Q: What does r²SCAN+rVV10 give for bcc tungsten(100)/RuIn$_{3}$(001) (remark: this method failed a lab check: work of separation)?
A: The interfacial work of separation is 4.04 J/m².

Q: What does r²SCAN+rVV10 give for zinc orthostannate (011) [spinel (111)]/SrAu$_{2}$O$_{4}$(100)?
A: The interfacial work of separation is 2.23 J/m², the shortest film–substrate distance is 2.01 angstrom and the interfacial dipole is 1.06 eV.

Q: What does r²SCAN+rVV10 give for cubic zirconia(111)/barium trisulfide (100)?
A: The interfacial work of separation is 0.60 J/m², the shortest film–substrate distance is 2.43 angstrom and the interfacial dipole is -0.06 eV.

Q: What does r²SCAN+rVV10 give for vanadium aluminum carbide (10-10)/ZrRu(110)?
A: The interfacial work of separation is 2.79 J/m², the shortest film–substrate distance is 2.42 angstrom and the contact potential difference is 0.0822 eV.

Q: What does r²SCAN+rVV10 give for tantalum(V) nitride (110)/bismuth tantalate (010)?
A: The interfacial work of separation is 0.85 J/m², the shortest film–substrate distance is 1.94 angstrom and the interfacial dipole is 1.75 eV.

Q: What does r²SCAN+rVV10 give for HfMo$_{2}$(111)/Ta$_{4}$AlC$_{3}$(0001)?
A: The interfacial work of separation is 5.81 J/m², the shortest film–substrate distance is 2.82 angstrom and the contact potential difference is -0.207 eV.

Task: estimate the r²SCAN+rVV10 result for HgIn(01-12)/Ba$_{3}$W$_{2}$O$_{9}$(01-12) (remark: this method failed a lab check: work of separation).
Answer: interfacial work of separation 0.44 J/m²